## rock-salt SnTe [Fm-3m], holes
HSE06 with spin–orbit coupling results
largest ratio of power factor to scattering time at 300 K with a thermopower of at least 100 μV/K in magnitude: 3.5 ×10¹⁰ W/(m K² s)

## Au₁₃Ge₂ [P-1]
r2SCAN results
Fermi-level density of states: 0.26 per eV per atom

## tungsten-tantalum glass (79 at.% W and 21 at.% Ta)
r2SCAN results
remark: a learned potential made the glass; some cells are partly ordered; this method failed its lab check
total thermal conductivity κ_tot at 100 K: 2.25 W/(m·K)
total thermal conductivity κ_tot at 150 K: 3.18 W/(m·K)
total thermal conductivity κ_tot at 200 K: 4.07 W/(m·K)
total thermal conductivity κ_tot at 250 K: 4.96 W/(m·K)
total thermal conductivity κ_tot at 400 K: 7.61 W/(m·K)
total thermal conductivity κ_tot at 500 K: 9.40 W/(m·K)

## NaTlMoBr₆ [P-31c]
r2SCAN+U+rVV10 results
mean local plus induced spin moment per Mo atom: 2 Bohr magnetons

## berthierite (FeSb₂S₄), calculated at 300 K
r2SCAN results
frequency ω at which the normalized cumulative κ_L reaches 50%: 35 cm^-1
frequency ω at which the normalized cumulative κ_L reaches 90%: 94 cm^-1

## Ba₃SiO₅ [I4/mcm], N_O, 16l site at (0.13, 0.63, 0.34), under the defect's most favorable growth conditions
r2SCAN with HSE06 band edges results
midgap formation energy: 0.68 eV

## Tl2SiSe3 [P-1]
r2SCAN with spin–orbit coupling results
spin splitting of the valence band: 0.00 meV
coefficient α of the SOC-induced valence-band spin splitting: 0.00 eV Å
magnitude of the conduction-band spin splitting: 0.00 meV
spin-splitting coefficient α_CB: 0.00 eV Å

## TaNbVRu [P4mm]
r2SCAN results
ρ × λ (worst axis): 15.8 ×10⁻¹⁶ Ω m²